{"formula": "YRhGa5", "sg": "P4/mmm, #123", "xc": "DFT (r2SCAN)", "plasma energy ħω_p [eV]": 5.17, "r.m.s. Fermi speed [×10⁵ m/s]": 8.36, "ρ·λ [×10⁻¹⁶ Ω m²]": 16.3, "minimum unscreened plasma frequency [eV]": 4.39, "largest principal value of ω_p [eV]": 5.52, "resistivity–mean free path product along the best axis [×10⁻¹⁶ Ω m²]": 14.4}